DFT results

Ni6GeSi (space group P4/mmm) by phonons alone in r2SCAN, at 300 K => electronic mean free path ℓ at T = 300 K from r²SCAN, with any spin–orbit coupling correction included 9.7 nm, intrinsic (phonon-limited) resistivity ρ_e-ph at T = 300 K (r²SCAN plus SOC correction, if any) 37.47 uOhm cm
V3N2 (space group R-3c) by phonons alone in r2SCAN, at 300 K => electronic mean free path ℓ at T = 300 K from r²SCAN, with any spin–orbit coupling correction included 2.3 nm, intrinsic (phonon-limited) resistivity ρ_e-ph at T = 300 K (r²SCAN plus SOC correction, if any) 54.77 uOhm cm
TaNb5C4 (space group C2/m) by the Boltzmann equation for a metal (on r2SCAN's electron-phonon coupling, with PBEsol's spin-orbit correction) => electronic mean free path ℓ at T = 300 K from r²SCAN, with any spin–orbit coupling correction included 7.3 nm, intrinsic (phonon-limited) resistivity ρ_e-ph at T = 300 K (r²SCAN plus SOC correction, if any) 33.07 uOhm cm, electrical resistivity of a square nanowire 8 nm wide at 300 K (r2SCAN, with any SOC correction) 43.0 uOhm cm, Drude relaxation time at 300 K (r2SCAN, with any spin-orbit correction) 14.4 fs, resistivity along the most resistive direction divided by that along the least resistive (r²SCAN, any spin-orbit correction included) 2.25, ρ_ph(300 K) along the best-conducting direction (r2SCAN, SOC-corrected where applicable) 25.09 uOhm cm
Hf3C2N (space group P-3m1) by the Boltzmann equation for a metal (on r2SCAN's electron-phonon coupling, with PBEsol's spin-orbit correction) => electronic mean free path ℓ at T = 300 K from r²SCAN, with any spin–orbit coupling correction included 13.8 nm, phonon-limited electrical resistivity at 300 K 13.12 uOhm cm, electrical resistivity of a square nanowire 8 nm wide at 300 K (r2SCAN, with any SOC correction) 27.1 uOhm cm, Drude relaxation time at 300 K (r2SCAN, with any spin-orbit correction) 13.8 fs, resistivity along the most resistive direction divided by that along the least resistive (r²SCAN, any spin-orbit correction included) 2.07, ρ_ph(300 K) along the best-conducting direction (r2SCAN, SOC-corrected where applicable) 10.86 uOhm cm
SrRh12B6 (space group R-3m) by phonons alone in r2SCAN, at 300 K => electronic mean free path ℓ at T = 300 K from r²SCAN, with any spin–orbit coupling correction included 3.1 nm, intrinsic (phonon-limited) resistivity ρ_e-ph at T = 300 K (r²SCAN plus SOC correction, if any) 53.29 uOhm cm
HgSb2 (space group P-3m1) by the Boltzmann equation for a metal (on r2SCAN's electron-phonon coupling, with PBEsol's spin-orbit correction) => electronic mean free path ℓ at T = 300 K from r²SCAN, with any spin–orbit coupling correction included 5.9 nm, intrinsic (phonon-limited) resistivity ρ_e-ph at T = 300 K (r²SCAN plus SOC correction, if any) 38.69 uOhm cm, electrical resistivity of a square nanowire 8 nm wide at 300 K (r2SCAN, with any SOC correction) 55.2 uOhm cm, Drude relaxation time at 300 K (r2SCAN, with any spin-orbit correction) 5.5 fs, ratio of the largest to the smallest principal resistivity 1.34, e-ph-limited resistivity at 300 K, minimised over current direction 32.09 uOhm cm